* iron rhodium zinc boride Fe2Rh5ZnB2 (P4/mbm): r2SCAN average partial charge on iron by Bader partitioning 0.84 e, average partial charge on rhodium by Bader partitioning -0.44 e, average partial charge on zinc by Bader partitioning 0.34 e, average partial charge on boron by Bader partitioning 0.10 e
* Pm-3m HoRh(110) on Pmn21 AgCd2GaS4(100), fit 2: r²SCAN+rVV10 shortest distance across the interface 2.36 Å, interface dipole -0.565 eV
* strontium plutonium ruthenium oxide Sr2PuRuO6 (P21/c): r2SCAN volume per atom 13.8 Å3/atom
* nickel tantalum sulfide NiTa3S6 (P6322), (10-11)-oriented surface, S-terminated, with Ta, S, S, Ta, S, S, Ta, S and Ni beneath and, on the other side, S-terminated, with Ta, S, S, Ta, S and Ni beneath: r2SCAN mean surface energy γ 1.34 J m-2, mean direction-averaged surface stress (tensile positive) 0.3 N/m
* MoO3(100) with a CdO(100) overlayer: r²SCAN+rVV10 with HSE06 band edges valence band offset ΔEv (positive if lower in MoO3) 2.02 eV, conduction band offset ΔEc (positive if lower in MoO3) -0.308 eV
* potassium rhodium protactinium sulfide KRhPaS3 (Cmcm): r2SCAN unscreened plasma energy of the conduction electrons 1.66 eV, unscreened plasma energy (minimum over polarisation directions) 0.06 eV, lowest volume plasmon energy Ep 1.51 eV, interband absorption edge 0.55 eV, extent of the optically clear region above the plasmon energy 0.00 eV, percentage of solar radiation absorbed by an opaque slab 68 %
* barium lanthanum niobium oxide Ba2LaNbO6 (C2/m): r2SCAN K0 130 GPa
* YAgO3 (R-3c): PBEsol ΔEf -1.74 eV/atom